When SnCdO3 (space group C2/m) is calculated with r²SCAN+rVV10, the average distance from the Cd site to its 3 nearest neighbors is 2.190 angstrom.